DFT results

Ba3Sr2CaS6 (space group C2/m, No. 12) / r2SCAN+rVV10 / electron effective mass mn* (density of states) 1.1 mₑ / Nc at 300 K 2.8e+19 per cm³ / energy separation to the next conduction band 0.56 eV / hole effective mass 1.0 mₑ / valence band DOS mass 1.4 mₑ / Nv at 300 K 4e+19 per cm³